Calculations on a V(N) center in AlN (space group P4_2/mnm) (Δμ at the growth limit of lowest defect ΔH_f) with r2SCAN with HSE06 band edges yield an energy of formation for net charge +3 with the electron chemical potential at the VBM of -2.44 eV, an energy of formation for net charge +1 with the electron chemical potential at the VBM of -1.05 eV, an energy of formation for net charge 0 with the electron chemical potential at the VBM of 3.04 eV, an energy of formation for net charge -1 with the electron chemical potential at the VBM of 7.77 eV and an energy of formation for net charge -2 with the electron chemical potential at the VBM of 13.16 eV.